Calculations on monoclinic V2Ni4Pt3 (space group C2/m) with r2SCAN yield a volume-specific absorption cross-section σ_abs/V of a small sphere in H₂O (400–700 nm) of 8.1 μm²/μm³ and a volume-specific absorption cross-section σ_abs/V of a small sphere in H₂O (700–1350 nm) of 2.2 μm²/μm³.
Calculations on Fdd2 Au2O3(100) on R-3m YOF(0001) with r²SCAN+rVV10 yield a work of separation of 0.390 J/m^2, a shortest nearest-neighbour distance across the interface of 2.58 Å and an interface dipole of 0.231 eV.
Calculations on electrons in SrGa2O4 (space group P21/c) with HSE06 yield a Seebeck coefficient α for a doping density of 1e+18/cm³ at 600 K of -458 μV K⁻¹, a Seebeck coefficient α for a doping density of 1e+19/cm³ at 600 K of -264 μV K⁻¹ and a Seebeck coefficient α for a doping density of 1e+20/cm³ at 600 K of -99 μV K⁻¹.
Calculations on cubic Mg3Al2 (space group P4132) with r2SCAN yield a principal component of the electric field gradient at the magnesium site of 0.57 ×10²¹ V/m², an asymmetry parameter of the electric field gradient at Mg of 0.24, an unsigned quadrupole coupling constant (QCC) of Mg of 2.74 MHz, a position of the highest-frequency peak in the magnesium NQR spectrum of 0.813 MHz, a principal component of the electric field gradient at the aluminum site of 0.16 ×10²¹ V/m² and an asymmetry parameter of the electric field gradient at Al of 0.00.
With r²SCAN+rVV10, we obtain for monoclinic KPuSn2Br8 (space group P2/m) a Pu local moment of 4.81 Bohr magnetons.
With r2SCAN, we obtain for the (110) B2 zirconium cobalt surface (terminated by ZrCo over ZrCo) a WF of 3.91 eV.
Calculations on trigonal LiCrS2 (space group P-3m1) (300 K) with r2SCAN yield a median free path ℓ of the phonons that carry heat of 21 nm, a median heat-carrier speed of 3.5 km/s and a median lifetime of heat-carrying phonons of 6.5 ps.
Calculations on a native O interstitial in monoclinic Nb2P4O15 (space group P21) (at the defect's most favorable μ limit) with r²SCAN with HSE06 band edges (remark: further charges may be stable) yield an E_form (EF at midgap) of 1.77 eV.